## Li₂Cu₂F₅ (P-1)
r2SCAN+U results
total magnetic moment: 0.00 μB per formula unit